First-principles data

compound; space group; method; result
Ca₃La₃Ge₄; Amm2; r²SCAN; "conventional cell volume (Z = 2) 557.8 Å³; volume per atom 27.89 Å³"
K₃NaCrCl₆; R3̄m; MACE-MPA-0 (machine-learned potential); "conventional cell volume (hexagonal axes) 1005 Å³; number of formula units Z 3"
Ca₂InMoO₆; C2/m; r2SCAN+U; conventional cell volume (Z = 2) 250.8 Å³
Li₄Ba₃SrP₄; P3̄m1; HSE; "conventional cell volume 294.1 Å³; number of formula units Z 1; volume per atom 24.51 Å³"
LaYNiO₄; Cmc2₁; r²SCAN; "conventional cell volume 360.9 Å³; number of formula units Z 4"
Ca₄ZnCdAs₄; Cm; r²SCAN; "conventional cell volume 492.4 Å³; number of formula units Z 2"
Cd₃HgS₃Se; P4/mmm; TM; "conventional cell volume 167.1 Å³; number of formula units Z 1"
chalcopyrite CdSiAs₂; -; HSE; conventional cell volume (Z = 4) 382.8 Å³
Cd₂SnGeP₃As; Cm; r²SCAN; "conventional cell volume 394.0 Å³; number of atoms in the cell 16"
Ta₂Rh; I4/mcm; DFT-LDA; conventional cell volume (12 atoms) 197.2 Å³
Rb₂Cu₂TiS₄; P4₂/mcm; PBE+D3; "conventional cell volume (Z = 2) 401.2 Å³; volume per atom 22.29 Å³"
CsRbAgInI₆; F4̄3m; PET-MAD-S 1.6 (machine-learned potential); conventional cell volume (40 atoms) 1651 Å³
Re3Si; Pm-3n; MACE-MPA-0 (machine-learned potential); "conventional cell volume (8 atoms) 113.3 Å³; volume per atom 14.16 Å³"
SnGeSi₄O₁₂; C222; MACE-MPA-0 (machine-learned potential); conventional cell volume (36 atoms) 563.3 Å³
InGaSeS; P3m1; PBE+D3(BJ); "conventional cell volume 202.5 Å³; number of formula units Z 2"
KNi2Se2; I4/mmm; r2SCAN+rVV10; "conventional cell volume 196.9 Å³; number of atoms in the cell 10"